First-principles data

Formula; Symmetry; System; Functional; Linear specific heat coefficient γ [mJ/(mol K²)]
NaRuO3; R-3c; -; PBEsol+DMFT; 26.820
Ti3CoZn2; P4/mmm; -; PBEsol+DMFT; 11.718
Ti2MoSe2Te4; P3m1; -; PBEsol+DMFT; 11.160
Zr3Fe2Ir; P4/mmm; (110) surface plane, 4.5 Å thin film; PBEsol+DMFT; 46.302
Sc6RuTe2; P-62m; -; PBEsol+DMFT; 22.140
NbCrN; P4/nmm; (101) surface plane, 11.1 Å thin film; PBEsol+DMFT; 6.003
ordered Ti2Ga0.5Al0.5N; P-6m2; -; PBEsol+DMFT; 4.964
Ba2TiTaO6; Fm-3m; P = 3 GPa; PBEsol+DMFT; 10.61
Nb6Re; R-3; -; PBEsol+DMFT; 16.716
Ni5Al2In; Cmmm; -; PBEsol+DMFT; 13.608
NiCu; Amm2; in the RhCu lattice; PBEsol+DMFT; 16.408
Zr6CoIn2; P-62m; -; PBEsol+DMFT; 34.407
Pd4CuIn; P3m1; -; PBEsol+DMFT; 11.496
ordered Pd2NiSi3.5Ge0.5; Cm; -; PBEsol+DMFT; 4.690
Sc3Pd2Ni; P4/mmm; -; PBEsol+DMFT; 8.928
MoP2; Cmc21; P = 12 GPa; PBEsol+DMFT; 1.341
Ti3Zn; Pm-3m; -; PBEsol+DMFT; 12.100
Sc2NbZn; P4/mmm; (110) surface plane, 8.7 Å thin film; PBEsol+DMFT; 10.580
YRuIr; Imma; -3% equibiaxial strain in (001); PBEsol+DMFT; 8.544
RuPt2; I4/mmm; (001) surface plane, 11.7 Å thin film; PBEsol+DMFT; 9.747
Ti2PdAl8; P4/mmm; -; PBEsol+DMFT; 15.42
La2NiGe3; Pmm2; -; PBEsol+DMFT; 8.820
Cr3Co; Pm-3n; -; PBEsol+DMFT; 27.140
FeRhSe2; P-4m2; sheet, 2 monolayers; PBEsol+DMFT; 5.432
Au2NiAg3In2; C222; -; PBEsol+DMFT; 10.136
Ti2NbMoC3; Cm; -; PBEsol+DMFT; 7.518
RuCu2; Cmcm; -; PBEsol+DMFT; 9.615
RuPtNi2Al2; P4mm; (110) surface plane, 3.9 Å thin film; PBEsol+DMFT; 9.786
V3Cr3Ge2; R32; -; PBEsol+DMFT; 12.280
CoGaGe; -; (110) film, thickness ≈ 10 Å, indices referred to the ordered cell; PBEsol+DMFT; 6.051
ordered Hf0.5Ti0.5Mo3; Cmmm; -; PBEsol+DMFT; 7.284
L12-ordered Ni3Co; -; -; PBEsol+DMFT; 112.84